First-principles data

compound	symmetry	system	method	remark	result
MoGa	Pnma	-	PBEsol	-	average volume per atom 15.0 Å³ per atom
Cu10Te4S13	Cm	-	r2SCAN	-	C11 82.6 GPa; C12 37.4 GPa; C13 35.2 GPa; C22 78.1 GPa; C23 17.0 GPa; C33 68.6 GPa
Y3AlGe3	Cmcm	-	r2SCAN	-	ΔEf -0.86 eV/atom
CaAg2O4	I41/a	calcium-on-silver antisite defect	r2SCAN with HSE06 band edges	further charges may be stable	FWHM at 300 K of the luminescence from hole capture by a centre of charge -1 0.24 eV
Sr6SeS5	C2/m	-	HSE06	-	theoretical band gap 3.35 eV
Mg4PtZn3	P4/mmm	-	r2SCAN	-	unscreened Drude plasma frequency ħω_p 7.37 eV; smallest principal Drude plasma energy ħω_p 6.82 eV; lowest plasmon energy 12.56 eV; plasmonic quality factor −ε1/ε2 at 633 nm 1.8; solar absorptance at zero transmittance 15 %; T_lum (film thickness 10 nm) 22 %
(10-11) Bi10Se3 surface	R-3m	outermost layer Se, subsurface Bi and Bi	r2SCAN+rVV10	-	surface relaxation Δz of the outer Se atoms (relative to the slab center, outward positive) -0.44 Å
tetragonal CoPt(100)/half-Heusler TmNiSb(110)	-	-	r2SCAN+rVV10	-	shortest interfacial contact distance 2.58 Å; interface dipole (ID) 1.17 eV
cubic BaSnO3(100)/tetragonal Ba2CaWO6(001)	-	-	r2SCAN+rVV10	-	work of separation 3.08 J/m^2; shortest interfacial contact distance 1.96 Å; interface dipole (ID) 1.77 eV
BaYInO4	P21/c	-	r2SCAN	without LO-TO splitting	highest-frequency Γ mode without LO–TO splitting 660 cm⁻¹
Li23Mg6V3N16	I-43m	double counting: fixed, bands: pbesol, kelvin: 600	PBEsol+DMFT at 600 K with a fixed double counting, paramagnetic	-	Eg (DMFT, paramagnetic) 0.0 eV; DMFT mass renormalization 1.63; Sommerfeld coefficient γ per formula unit from DMFT 78.1 mJ/(mol K²); maximum persistent local moment μ_loc (one Cartesian component, paramagnetic DMFT) 0.67 Bohr magnetons; largest instantaneous local magnetic moment along one axis from DMFT 1.67 Bohr magnetons
BaPtAs	I41md	-	r2SCAN+rVV10	-	Bader partial charge averaged over Ba sites 1.32 e; Bader partial charge averaged over Pt sites -0.81 e; Bader partial charge averaged over As sites -0.51 e
Nb3W5	Im-3m	-	HSE06	-	average volume per atom 16.4 Å³ per atom
Ca3LaP3	P213	300 K	r2SCAN	-	third- to second-order force ratio F3/F2 in percent at classical thermal displacements 16; four-phonon scattering as a percentage of all scattering of heat-carrying phonons 6; percentage of lattice thermal conductivity from wave-like tunnelling 14
Pd3Pt4Sb	I4/mmm	-	r2SCAN	-	electronic density of states N(EF) with SO coupling 0.92 per eV per atom
CuGa2AsTe2	I-4m2	at 600 K	r2SCAN+rVV10	-	lattice thermal conductivity along the a axis 7.0 W m-1 K-1; κL,b 7.0 W m-1 K-1; lattice thermal conductivity along the c axis 4.4 W m-1 K-1
Cu2MgO4	Pbcm	-	HSE06	-	theoretical band gap 1.93 eV
BiAsTe3	P21/m	-	r2SCAN+rVV10	-	ΔEf -0.08 eV/atom
Sc2HfGa6	P6/mmm	-	r2SCAN	-	Sc 3d orbital occupancy per atom 2.0; scandium 3d band centre (filled states only, Fermi level at zero) -2.07 eV; Hf 5d orbital occupancy per atom 3.2; hafnium 5d band centre (filled states only, Fermi level at zero) -2.71 eV; Ga 4s orbital occupancy per atom 1.0; gallium 4s band centre (filled states only, Fermi level at zero) -7.79 eV
YAgS2	P2/m	-	LDA	-	theoretical min. direct gap 1.936 eV
ZnPt(NH3)4(C2O4)2·4H2O	Immm	-	r2SCAN shifted to the HSE06 gap+SOC	-	index of refraction along a at a wavelength of 589 nm 1.53; b-axis refractive index at 589 nm 1.58; index of refraction along c at a wavelength of 589 nm 1.70
Ba3YIn2O6	P-3m1	-	r2SCAN	-	Fermi-level DOS projected onto Ba 5d orbitals (per eV per Ba atom) 0.19; Fermi-level DOS projected onto Y 4d orbitals (per eV per Y atom) 0.040; Fermi-level DOS projected onto In 5s orbitals (per eV per In atom) 0.27; Fermi-level DOS projected onto In 5p orbitals (per eV per In atom) 0.32; Fermi-level DOS projected onto O 2p orbitals (per eV per O atom) 0.14
amorphous ZrO2–SiO2 (73 mol% ZrO2, 27 mol% SiO2)	-	-	r2SCAN+rVV10	a learned potential made the glass	harmonic specific heat at 100 K 0.189 J/(g K); harmonic specific heat at 150 K 0.298 J/(g K); harmonic specific heat at 200 K 0.385 J/(g K); harmonic specific heat at 250 K 0.451 J/(g K); harmonic specific heat at 300 K 0.502 J/(g K); harmonic specific heat at 400 K 0.569 J/(g K)
Sr5Si2P6	Pbam	at 600 K	r2SCAN+rVV10	-	median heat-carrier speed in the least thermally conductive direction 2.2 km/s; median lifetime of heat-carrying phonons along the direction of lowest thermal conductivity 6.8 ps